DFT results

Q: What does r²SCAN+rVV10 give for Cs2Y2NpSe6 in C2/m?
A: The ΔE to next VB (same spin) is 0.01 eV.